First-principles data

Crystal & Symmetry & Method & Result \\
\hline
BaLaS2F & P4/nmm, #129 & r2SCAN & unit cell volume 260.9 Å³; number of formula units Z 2; volume per atom 26.09 Å³ \\
LaV3O9 & P21/m & r2SCAN & unit cell volume (Z = 2) 345.5 Å³ \\
RbCrSnSe4 & P1, #1 & r2SCAN & unit cell volume (Z = 1) 207.1 Å³ \\
Mg3CdRh4Ge2 & Cm & r2SCAN & unit cell volume (20 atoms) 340.7 Å³ \\
TiNbMoAl & P4mm, #99 & r²SCAN+D3(BJ)-ATM+SOC & volume of the unit cell 64.99 Å³; number of atoms in the cell 4 \\
Cu2ZnGa2Se4S & Cm & LDA & cell volume (20 atoms) 409.2 Å³ \\
Ti6CN5 & C2/m & PET-OMat-S (machine-learned potential) & conventional cell volume (Z = 2) 233.4 Å³; volume per atom 9.725 Å³ \\
Y6CdIn5 & Cmmm, #65 & MACE-MPA-0 (machine-learned potential) & unit-cell volume 644.6 Å³; number of atoms in the cell 24 \\
Zr3GeO8 & P-43m, #215 & PBEsol & volume of the conventional unit cell (Z = 1) 128.5 Å³; volume per atom 10.71 Å³ \\
VP2 & C2/m, #12 & PET-MAD-S 1.6 (machine-learned potential) & cell volume (Z = 4) 162.9 Å³ \\
ordered K0.5Na0.5O3 & P-1, #2 & r2SCAN & cell volume V 115.2 Å³; number of atoms in the cell 8 \\
Ra2GdUO6 & Fm-3m, #225 & r²SCAN+U & unit-cell volume 699.2 Å³; number of formula units Z 4 \\
Zn3Te2I2 & Pmn21, #31 & r²SCAN+D4 & cell volume (14 atoms) 449.7 Å³; volume per atom 32.12 Å³ \\
SnSi2Ge3 & P3m1 & PET-MAD-S 1.6 (machine-learned potential) & unit cell volume (Z = 1) 142.4 Å³ \\
α-MoO3 & Pnma, #62 & PET-MAD (a learned potential that was trained on r²SCAN), at its own relaxed structure and not DFT's & unit cell volume (16 atoms) 204.8 Å³; volume per atom 12.80 Å³ \\
PtBi2 & Fm-3m & r²SCAN+rVV10 & cell volume V (12 atoms) 311.6 Å³ \\
Sr2CuP2 & C2/m & r2SCAN & unit cell volume (20 atoms) 459.4 Å³ \\
TiNb2Ge2 & P4/mbm, #127 & PET-OMAD-S (machine-learned potential) & unit cell volume (Z = 2) 161.1 Å³ \\
BiGaO2 & P1 & r²SCAN+rVV10 & unit cell volume 1158 Å³; number of atoms in the cell 72; volume per atom 16.08 Å³ \\
LiPd2As & Fm-3m, #225 & r2SCAN & conventional cell volume (Z = 4) 227.7 Å³ \\
Sr3Zr3In2C2 & P-4m2 & LDA & cell volume (10 atoms) 224.3 Å³ \\
CdIn2GeN4 & Pmn21 & r2SCAN & unit cell volume (16 atoms) 229.4 Å³; volume per atom 14.34 Å³ \\
ordered Sn0.125Ge0.625Si0.25 & P3m1, #156 & PBEsol & conventional cell volume 186.9 Å³; number of atoms in the cell 8 \\
C40 CrSi2 & P6222, #180 & optB88-vdW & volume of the conventional unit cell 108.0 Å³; number of formula units Z 3 \\